Computed values

With r2SCAN with HSE06 band edges, we obtain for a molybdenum atom occupying an arsenic lattice site (MoAs) in Hg2(AsO4)F in C2/c (in equilibrium with the phases into which the crystal would decompose) a formation energy E_f of the defect with charge +1 for a Fermi level at the top of the valence band of -1.19 eV, a formation energy E_f of the defect with charge 0 for a Fermi level at the top of the valence band of 0.99 eV and a formation energy E_f of the defect with charge -1 for a Fermi level at the top of the valence band of 3.75 eV.

Calculations on a vanadium atom occupying a zinc lattice site in cubic Zn2Ti3O8 (in the growth that favours it most) with r2SCAN with HSE06 band edges (remark: further charges may be stable) yield a formation energy E_f of the defect with charge +3 for a Fermi level at the top of the valence band of -8.51 eV, a formation energy E_f of the defect with charge +2 for a Fermi level at the top of the valence band of -5.69 eV and a formation energy E_f of the defect with charge +1 for a Fermi level at the top of the valence band of -2.86 eV.

Calculations on a silicon atom occupying a boron lattice site (SiB) in Sr7Hf(BO3)6 in R-3 (in the growth that favours it most) with r2SCAN with HSE06 band edges yield a formation energy E_f of the defect with charge +1 for a Fermi level at the top of the valence band of -2.64 eV, a formation energy E_f of the defect with charge 0 for a Fermi level at the top of the valence band of 2.40 eV and a formation energy E_f of the defect with charge -1 for a Fermi level at the top of the valence band of 6.55 eV.

With r2SCAN with HSE06 band edges, we obtain for a titanium monovacancy (VTi) in TiO2(B) (site 4i at 0.19 0 0.78, in the growth that favours it most) a formation energy E_f of the defect with charge -4 for a Fermi level at the top of the valence band of 13.88 eV.

With r2SCAN with HSE06 band edges, we obtain for Al vacancy in Mg3Al14O24 in Cm (site 4b at 0.0 0.25 0.38, in the growth that favours it most) a formation energy E_f of the defect with charge +1 for a Fermi level at the top of the valence band of 6.21 eV, a formation energy E_f of the defect with charge -1 for a Fermi level at the top of the valence band of 7.42 eV, a formation energy E_f of the defect with charge -2 for a Fermi level at the top of the valence band of 7.87 eV and a formation energy E_f of the defect with charge -3 for a Fermi level at the top of the valence band of 10.99 eV.

With r2SCAN with HSE06 band edges, we obtain for O vacancy in Hf3ZrO8 in I-42m (site 8i at 0.25 0.25 0.35, in the growth that favours it most) (remark: further charges may be stable) a formation energy E_f of the defect with charge +2 for a Fermi level at the top of the valence band of -8.08 eV, a formation energy E_f of the defect with charge +1 for a Fermi level at the top of the valence band of -3.46 eV and a formation energy E_f of the defect with charge 0 for a Fermi level at the top of the valence band of 1.04 eV.

With r2SCAN+rVV10 with HSE06 band edges, we obtain for a nickel atom occupying a molybdenum lattice site (NiMo) in MoSeS in P-3m1 (in the growth that favours it most) (remark: further charges may be stable) a formation energy E_f of the defect with charge +2 for a Fermi level at the top of the valence band of 3.25 eV, a formation energy E_f of the defect with charge +1 for a Fermi level at the top of the valence band of 2.69 eV, a formation energy E_f of the defect with charge 0 for a Fermi level at the top of the valence band of 2.75 eV, a formation energy E_f of the defect with charge -1 for a Fermi level at the top of the valence band of 3.30 eV, a formation energy E_f of the defect with charge -2 for a Fermi level at the top of the valence band of 4.33 eV and a formation energy E_f of the defect with charge -3 for a Fermi level at the top of the valence band of 5.92 eV.

With r2SCAN with HSE06 band edges, we obtain for antisite zinc on the tellurium sublattice (ZnTe) in Zn2MoO4(TeO3) in P2_1 (in the growth that favours it most) a formation energy E_f of the defect with charge -1 for a Fermi level at the top of the valence band of 6.04 eV and a formation energy E_f of the defect with charge -2 for a Fermi level at the top of the valence band of 8.69 eV.